| compound | symmetry | method | remark | result |
|---|---|---|---|---|
| AlIn2As3 | I-4m2, no. 119 | PBEsol | - | cell volume V 315.6 Å³; number of atoms in the cell 12 |
| NbF4 | I4/mmm | r2SCAN+rVV10 | - | cell volume V (Z = 2) 130.9 Å³; volume per atom 13.09 Å³ |
| Sc2O3 | R-3c, no. 167 | PET-MAD-S 1.6 (machine-learned potential) | - | conventional cell volume (hexagonal axes, 30 atoms) 349.8 Å³; volume per atom 11.66 Å³ |
| FeCo2 | P-3m1 | PBE | - | unit-cell volume 33.91 Å³; number of formula units Z 1; volume per atom 11.30 Å³ |
| SnTiBa2O6 | Pmm2, no. 25 | rigid-ion Morse (force field) | doubtful | cell volume V 134.4 Å³; number of atoms in the cell 10 |
| marcasite-type OsAs2 | - | HSE06 | - | volume of the conventional unit cell (Z = 2) 100.7 Å³; volume per atom 16.78 Å³ |
| CrB | Cmcm | MACE-MPA-0 (machine-learned potential) | - | volume of the conventional unit cell (Z = 4) 65.99 Å³ |
| Zn2TiO4 | P4322 | MACE-MPA-0 (machine-learned potential) | - | cell volume (Z = 4) 314.9 Å³; volume per atom 11.25 Å³ |
| In2MoZr3C2 | P3m1, no. 156 | PBEsol | - | volume of the unit cell 134.9 Å³; number of formula units Z 1 |
| Sc2Ge5 | Imma, no. 74 | r2SCAN | - | volume of the conventional unit cell (Z = 4) 580.7 Å³ |
| Ag2Mg2Sr3As4 | P-3m1, no. 164 | rSCAN | - | cell volume 275.6 Å³; number of formula units Z 1 |
| wurtzite GaP | - | PBE+D3 | - | conventional cell volume 83.35 Å³; number of atoms in the cell 4 |
| Ge2Si | I4/mmm, no. 139 | r2SCAN | - | conventional cell volume (Z = 8) 554.4 Å³; volume per atom 23.10 Å³ |
| AlMo4Si3Ge4 | Imm2, no. 44 | r2SCAN+rVV10 | - | volume of the conventional unit cell 342.5 Å³; number of formula units Z 2 |
| GaAgO2 | P-4m2, no. 115 | r2SCAN | - | unit-cell volume 53.56 Å³; number of atoms in the cell 4 |
| Tl2Te2Br | Immm | r2SCAN+rVV10 | - | conventional cell volume 337.5 Å³; number of atoms in the cell 10 |
| Ni2Ca3Sr5S12 | R32, no. 155 | r2SCAN | - | conventional cell volume (hexagonal axes) 1514 Å³; number of formula units Z 3 |
| Cu2Al6O17B4 | Cm, no. 8 | r2SCAN+U | - | cell volume V 634.5 Å³; number of atoms in the cell 58 |
| Bi6TeO12 | R-3, no. 148 | r2SCAN | - | cell volume (hexagonal axes) 890.3 Å³; number of atoms in the cell 57; volume per atom 15.62 Å³ |
| AgPd6Fe | Fm-3m, no. 225 | r2SCAN | - | unit cell volume (Z = 4) 477.4 Å³ |
| MnHoO3 | P6_3cm, no. 185 | r2SCAN | - | unit-cell volume 365.4 Å³; number of formula units Z 6 |
| RuCaSrH6 | F-43m, no. 216 | PBEsol | - | cell volume (36 atoms) 394.6 Å³ |
| KHfBr3 | P63/mmc | r2SCAN | - | unit cell volume 301.6 Å³; number of formula units Z 2; volume per atom 30.16 Å³ |
| Bi2Cs4O5 | Cm, no. 8 | LAK | - | conventional cell volume 630.9 Å³; number of formula units Z 2 |